Ag2Br4Cl2Hf (C2/m, no. 12) by PBEsol => unit cell volume 502.9 Å³, number of atoms in the cell 18